Compound  Symmetry  Theory  Result
Mo1 Pd3  R-3m, #166  r2SCAN  unit cell volume (hexagonal axes) 179.8 Å³; number of atoms in the cell 12
B2 Ca1 Cd1 O5  P1, #1  r2SCANh  cell volume V (36 atoms) 414.7 Å³; volume per atom 11.52 Å³
Cd1 S1 Se1 Sn1  P-6m2, #187  rev-vdW-DF2  unit cell volume 199.0 Å³; number of atoms in the cell 8
Bi1 K1 S1 Te1  P21/m, #11  LDA  volume of the conventional unit cell (8 atoms) 240.3 Å³; volume per atom 30.04 Å³